- ordered Ga0.5Al0.5F3 [R-3, #148], substitutional Si on the Ga site (Si_Ga): r2SCAN with HSE06 band edges (remark: further charges may be stable) spectral width of the emission at T = 300 K (h⁺ capture, initial q = 0) 0.98 eV
- InGa2N3 [Cmc21, #36], antisite N on the Ga sublattice (N_Ga): r2SCAN with HSE06 band edges spectral width of the emission at T = 300 K (h⁺ capture, initial q = +1) 0.49 eV
- wurtzite CdSe [P63mc], Zr on Cd's site: DD-RSH-CAM (remark: further charges may be stable) spectral width of the emission at T = 300 K (h⁺ capture, initial q = +1) 0.34 eV
- CaBi4O9 [P2/c, #13], O vacancy defect (v_O), Wyckoff 2f, x = 0.5, y = 0.43, z = 0.25: r2SCAN with HSE06 band edges (remark: further charges may be stable; From another starting structure this defect rearranged the whole cell, so a lower form exists, its energies are upper limits, and its levels may be wrong) spectral width of the emission at T = 300 K (h⁺ capture, initial q = -1) 0.52 eV
- Ca2VO4Cl [Pbcm, #57], Ca vacancy defect (Va_Ca), Wyckoff 4d, x = 0.36, y = 0.53, z = 0.25: r2SCAN with HSE06 band edges 300 K emission peak width (FWHM) for capture of a CBM electron by the -1 charge state 0.69 eV
- NaCl-type strontium sulfide, H interstitial defect (H_i): r2SCAN+rVV10 with HSE06 band edges 300 K emission peak width (FWHM) for capture of a CBM electron by the 0 charge state 0.51 eV
- Mg2Mo3O8 [P63mc, #186], O vacancy defect (v_O), Wyckoff position 6c at (0.49, 0.51, 0.58): r2SCAN with HSE06 band edges 300 K emission peak width (FWHM) for capture of a CBM electron by the +2 charge state 0.48 eV
- RbTmO2 [R-3m, #166], Rb vacancy defect (v_Rb): r2SCAN with HSE06 band edges (remark: further charges may be stable) 300 K emission peak width (FWHM) for capture of a CBM electron by the 0 charge state 0.57 eV
- pyrochlore lanthanum zirconate, antisite Zr on the La sublattice (Zr_La): r2SCAN with HSE06 band edges (remark: further charges may be stable) spectral width of the emission at T = 300 K (h⁺ capture, initial q = -3) 0.56 eV
- BiTa7O19 [P-6c2, #188], substitutional Ni on the Ta site (Ni_Ta), crystallographic site 2c: x/a = 1/3, y/b = 2/3, z/c = 0: r2SCAN with HSE06 band edges (remark: further charges may be stable) 300 K emission peak width (FWHM) for capture of a CBM electron by the -2 charge state 0.65 eV
- Li2ScIO6 [R3, #146], substitutional Mg on the Sc site (Mg_Sc): r2SCAN with HSE06 band edges (remark: further charges may be stable) 300 K emission peak width (FWHM) for capture of a CBM electron by the 0 charge state 0.75 eV
- MgS2O7 (magnesium pyrosulfate) [P-1, #2], substitutional N on the O site (N_O), 2i site at (0.22, 0.52, 0.86): r2SCAN with HSE06 band edges 300 K emission peak width (FWHM) for capture of a CBM electron by the 0 charge state 0.89 eV
- delafossite silver indium oxide [R-3m, #166], antisite Ag on the In sublattice (Ag_In): r2SCAN with HSE06 band edges 300 K emission peak width (FWHM) for capture of a CBM electron by the +1 charge state 0.35 eV
- ordered LiBaSb0.5As0.5 [P-6m2, #187], Sb vacancy defect (v_Sb): r2SCAN+rVV10 with HSE06 band edges (remark: further charges may be stable) 300 K emission peak width (FWHM) for capture of a CBM electron by the +2 charge state 0.31 eV
- LiGeBO4 [I-4], N on O's site: r2SCAN with HSE06 band edges spectral width of the emission at T = 300 K (h⁺ capture, initial q = -1) 0.81 eV
- B-tantalum pentoxide, substitutional Fe on the Ta site (Fe_Ta): HSE06 (remark: further charges may be stable) spectral width of the emission at T = 300 K (h⁺ capture, initial q = -3) 0.68 eV
- ordered ZnTe0.25Se0.75 [P-43m, #215], antisite Te on the Zn sublattice (Te_Zn): HSE06 300 K emission peak width (FWHM) for capture of a CBM electron by the +1 charge state 0.38 eV
- rutile titanium dioxide, substitutional Ir on the Ti site (Ir_Ti): HSE06 spectral width of the emission at T = 300 K (h⁺ capture, initial q = -1) 0.57 eV
- Mo2O4(P2O7) [Pnma, #62], substitutional Nb on the Mo site (Nb_Mo), Wyckoff position 4c at (0.25, 0.25, 0.48): r2SCAN with HSE06 band edges 300 K emission peak width (FWHM) for capture of a CBM electron by the 0 charge state 0.84 eV
- PtP2O6 [Pmna, #53], substitutional N on the O site (N_O), at (x, y, z) = (0.25, 0.35, 0.25), Wyckoff 4g: r2SCAN with HSE06 band edges (remark: further charges may be stable) 300 K emission peak width (FWHM) for capture of a CBM electron by the 0 charge state 0.64 eV
- SrThBr6 [Pmma, #51], substitutional Tm on the Th site (Tm_Th): r2SCAN+rVV10 with HSE06 band edges (remark: further charges may be stable) 300 K emission peak width (FWHM) for capture of a CBM electron by the 0 charge state 0.56 eV
- MgCdO2 [R3m], O vacancy, site 3a at 0 0 0.89: r2SCAN with HSE06 band edges (remark: further charges may be stable) 300 K emission peak width (FWHM) for capture of a CBM electron by the +1 charge state 0.40 eV
- Y2ZnS4 [Pnma, #62], Zn vacancy defect (v_Zn): r2SCAN with HSE06 band edges 300 K emission peak width (FWHM) for capture of a CBM electron by the -1 charge state 0.44 eV
- gamma-BiB3O6 [P21/c], Sn on Bi's site: r2SCAN with HSE06 band edges 300 K emission peak width (FWHM) for capture of a CBM electron by the 0 charge state 0.73 eV
- BaZn3Sn4O12 [Im-3], O vacancy: r2SCAN with HSE06 band edges (remark: further charges may be stable) spectral width of the emission at T = 300 K (h⁺ capture, initial q = 0) 0.57 eV
- CaSeO4 (calcium selenate) [I41/a, #88], substitutional Li on the Ca site (Li_Ca): r2SCAN with HSE06 band edges 300 K emission peak width (FWHM) for capture of a CBM electron by the 0 charge state 0.76 eV
- Ca3Al2P4 [C2/c, #15], substitutional C on the P site (C_P), site (0.16, 0.09, 0.94), multiplicity 8, Wyckoff letter f: r2SCAN with HSE06 band edges 300 K emission peak width (FWHM) for capture of a CBM electron by the 0 charge state 0.38 eV
- Y2MoO3(SeO3)3 [P-1, #2], substitutional Cl on the O site (Cl_O), 2i site at (0.21, 0.17, 0.95): r2SCAN with HSE06 band edges spectral width of the emission at T = 300 K (h⁺ capture, initial q = 0) 0.60 eV
- CaSn2F6 [P-1], Sb on Sn's site, site 2i at 0.49 0.24 0.13: r2SCAN+rVV10 with HSE06 band edges (remark: further charges may be stable) spectral width of the emission at T = 300 K (h⁺ capture, initial q = -1) 0.60 eV
- NaPO3NH3 (monosodium phosphoramidate) [P63, #173], N self-interstitial (N_i): r2SCAN with HSE06 band edges spectral width of the emission at T = 300 K (h⁺ capture, initial q = -1) 1.03 eV
- ordered MgTe0.5Se0.5 [P3m1, #156], Se vacancy defect (v_Se): r2SCAN+rVV10 with HSE06 band edges 300 K emission peak width (FWHM) for capture of a CBM electron by the +1 charge state 0.51 eV
- Sr2ZnWO6 [P21/c], F on O's site, site 4e at 0.31 0.24 0.03: r2SCAN with HSE06 band edges (remark: further charges may be stable; The perfect crystal gains by a distortion that a defect or a carrier set off in another calculation, so it is probably unstable at 0 K, and these numbers are for the undistorted form) spectral width of the emission at T = 300 K (h⁺ capture, initial q = 0) 0.68 eV